Simulation summary

| crystal | space group | theory | magnetic anisotropy energy [meV per magnetic atom] |
|---|---|---|---|
| Nb6VFe | I4/mmm, #139 | r2SCAN with spin–orbit coupling | 0.077 |
| Na2MnS3 | C2/m, #12 | r2SCAN with spin–orbit coupling | 0.012 |